Ag1 Cl1 Ga2 S3 (Cm) / LDA / unit cell volume: 301.0 Å³ / number of atoms in the cell: 14
Ga1 O8 V3 (Cm) / r2SCAN+U+rVV10 / unit cell volume: 270.7 Å³ / number of formula units Z: 2
Au1 Li1 O1 (I4/mmm) / PBE / unit cell volume: 332.5 Å³ / number of atoms in the cell: 24 / volume per atom: 13.85 Å³
Ca2 In2 S5 (P-3m1) / rVV10 / unit cell volume (9 atoms): 230.6 Å³
Ga1 O6 Sc3 (R3) / r2SCAN / unit cell volume (hexagonal axes): 337.3 Å³ / number of formula units Z: 3 / volume per atom: 11.24 Å³
Fe2 Si1 Ta3 (P2/m) / r2SCAN / unit cell volume: 1128 Å³ / number of formula units Z: 13
Ag1 O2 (P42/mnm) / r2SCAN / unit cell volume: 69.42 Å³ / number of atoms in the cell: 6 / volume per atom: 11.57 Å³
Sb8 Se3 (C2/m) / r2SCAN+rVV10 / unit cell volume (Z = 2): 644.8 Å³
L10 iron palladium (P4/mmm) / PBE / unit cell volume (2 atoms): 27.66 Å³
ScPdNi4 (F-43m) / r2SCAN / unit cell volume: 302.5 Å³ / number of atoms in the cell: 24
Nb1 S6 Ti1 (Pm) / r2SCAN+D4 / unit cell volume (Z = 2): 303.8 Å³
C1 Ge1 Sn2 (P-4m2) / PET-OMat-S (machine-learned potential) / unit cell volume: 90.58 Å³ / number of formula units Z: 1
copper tungsten selenide (Pma2) / r2SCAN+D4 / unit cell volume: 339.8 Å³ / number of atoms in the cell: 14
As1 Cd4 I2 Sb1 (I-4) / PET-MAD-S 1.6 (machine-learned potential) / unit cell volume (16 atoms): 576.9 Å³
CoPt6Pd5 (Cmmm) / PBEsol / unit cell volume (24 atoms): 347.3 Å³
In2 Pd1 Zn1 (Pmm2) / MACE-MPA-0 (machine-learned potential) / unit cell volume (Z = 1): 77.21 Å³
KBePuSe3 (P21/m) / r2SCAN+rVV10 / unit cell volume (Z = 2): 333.1 Å³
N3 P1 Th3 (R3m) / r2SCAN / unit cell volume (hexagonal axes): 403.0 Å³ / number of formula units Z: 3
Pd1 Si3 (Pmmn) / PET-OMat-S (machine-learned potential) / unit cell volume (8 atoms): 120.9 Å³
Br6 Gd1 Na3 (R-3) / r2SCAN / unit cell volume (hexagonal axes, Z = 3): 950.7 Å³
Ge1 Nb2 Si1 Ta2 (P4mm) / mBEEF / unit cell volume: 97.98 Å³ / number of formula units Z: 1
TaNb3Ru4 (I4/mmm) / MACE-MPA-0 (machine-learned potential) / unit cell volume: 256.5 Å³ / number of atoms in the cell: 16
C28H28CdCl2N8 (P-1) / r2SCAN+rVV10 / unit cell volume: 668.7 Å³ / number of formula units Z: 1 / volume per atom: 9.980 Å³
Mo1 Se2 Te2 W1 (Pmn21) / r2SCAN+D3(BJ) / unit cell volume: 279.7 Å³ / number of formula units Z: 2
Cu2 Pt1 (I4/mmm) / PBEsol / unit cell volume: 75.48 Å³ / number of atoms in the cell: 6
Ta3W4C2 (I4/mmm) / r2SCAN / unit cell volume: 255.1 Å³ / number of atoms in the cell: 18 / volume per atom: 14.17 Å³
Mg4HgSTe4 (R3m) / r2SCAN / unit cell volume (hexagonal axes): 952.7 Å³ / number of formula units Z: 3
beryllium fluoride (P63mc) / r2SCAN+rVV10 / unit cell volume: 540.7 Å³ / number of atoms in the cell: 36
In4AlAs3Sb2 (Imm2) / HISS / unit cell volume: 584.8 Å³ / number of formula units Z: 2 / volume per atom: 29.24 Å³
Pt2 S2 Se4 Ti1 (P3m1) / r2SCAN+D3(BJ) / unit cell volume: 185.9 Å³ / number of formula units Z: 1 / volume per atom: 20.66 Å³
gallium phosphide (R-3m) / PBE+D3 / unit cell volume (hexagonal axes, Z = 6): 252.3 Å³ / volume per atom: 21.03 Å³
rock-salt CaO (Fm-3m) / PBEsol / unit cell volume (Z = 4): 108.3 Å³